Al₂MnO₅ (space group Cc, No. 9) by r2SCAN meta-GGA → unit cell volume 287.4 Å³, number of formula units Z 4
Al₃CuNi₂ (space group Imma, No. 74) by BEEF-vdW → conventional cell volume 351.9 Å³, number of atoms in the cell 24